First-principles data

[r2SCAN meta-GGA] TiPt₈ (I4/mmm), +1% strain applied along the [001] axis: average Poisson strain = -0.391 %